Calculated properties

## sodium strontium zinc sulfide Na2SrZn2S4 [C2/m, No. 12]
r2SCAN meta-GGA results
E above hull: 45 meV/atom
cohesive energy: 3.46 eV/atom
mass density: 3.08 g/cc

## yttrium palladium telluride Y2PdTe [R-3m, No. 166]
r²SCAN+rVV10 results
ε2 at 0.5 eV excluding the intraband (Drude) term: 46
ε2 at 0.75 eV excluding the intraband (Drude) term: 29
ε2 at 1 eV excluding the intraband (Drude) term: 21
ε2 at 1.25 eV excluding the intraband (Drude) term: 18
ε2 at 1.5 eV excluding the intraband (Drude) term: 8.7
ε2 at 2 eV excluding the intraband (Drude) term: 3.8

## intermetallic CaLa2Bi2 [P4/mbm, No. 127]
r²SCAN+rVV10 results
real permittivity ε′ at 633 nm: 8.7
imaginary relative permittivity (2nk) at 633 nm: 12

## intermetallic NiRh5Zn6 [Immm, No. 71]
r2SCAN meta-GGA results
reflectance at a wavelength of 450 nm: 52 %
reflectance at a wavelength of 550 nm: 54 %
reflectance at a wavelength of 633 nm: 51 %
reflectance at a wavelength of 650 nm: 51 %

## Ti3V2Si3 [P63/mcm]
r2SCAN meta-GGA results
compression modulus: 161 GPa

## intermetallic Zn5Al4 [I4/mmm, No. 139]
r2SCAN meta-GGA results
nearest-neighbour Zn–Zn distance: 2.76 Å
nearest-neighbour Al–Al distance: 2.78 Å
NN Zn–Al separation: 2.78 Å

## intermetallic Ca2Pt2AlSn3 [Cm, No. 8]
r2SCAN meta-GGA results
bulk resistivity times mean free path along the axis where the product is largest: 29.1 ×10⁻¹⁶ Ω m²

## Ac6MoO12 [R-3]
r2SCAN meta-GGA results
calculated minimum vertical band gap in the presence of SOC: 2.59 eV

## mercury bromide HgBr [I4/mmm, No. 139]
r²SCAN+rVV10 results
in-plane (ab) hole effective mass: 0.62 m₀
c-axis hole effective mass: 4.7 m₀

## Cd32SnSe23S8 [Cm, No. 8]
HSEsol results
calculated band-gap energy: 0.77 eV

## Ba2ZnBi2(011) on a ZrSe3(001) substrate
r²SCAN+rVV10 results
ideal work of separation: 0.986 J/m^2
d_min (film–substrate): 2.63 Å
interfacial dipole: -1.28 eV

## zirconium aluminum carbide Zr3AlC3 [P6_3/mmc, No. 194]
r2SCAN meta-GGA results
compression modulus: 192 GPa

## intermetallic Ni5Al3 [Cmmm, No. 65]
r2SCAN meta-GGA results
reflectance at a wavelength of 450 nm: 45 %
reflectance at a wavelength of 550 nm: 60 %
reflectance at a wavelength of 633 nm: 64 %
reflectance at a wavelength of 650 nm: 64 %

## strontium aluminum antimonide Sr3AlSb3 [Cmce, No. 64]
r²SCAN+rVV10 results
average vibrational frequency of the strontium atoms: 99 cm⁻¹
average vibrational frequency of the aluminum atoms: 269 cm⁻¹
average vibrational frequency of the antimony atoms: 99 cm⁻¹

## (10-10)-oriented intermetallic Mo3Co3Al2 surface [R32, No. 155], t_film = 10.0 Å
MACE-MPA-0 (machine-learned potential) results
γ_surf: 2.19 J/m^2

## Hf8TeSeS2 [Imm2, No. 44]
SG4 results
DOS near EF (about ±0.4 eV): 0.445 states/eV per atom
formation energy referenced to the P-6m2 phases of Hf4SeS and Hf4TeS: 13.89 meV/atom